{"compound": "ZrGaAl", "space_group": "P-6m2, hexagonal", "method": "r2SCAN", "4d-projected local density of states at the Fermi level per eV per zirconium atom": 0.46, "4s-projected local density of states at the Fermi level per eV per gallium atom": 0.005, "4p-projected local density of states at the Fermi level per eV per gallium atom": 0.070, "3p-projected local density of states at the Fermi level per eV per aluminum atom": 0.084}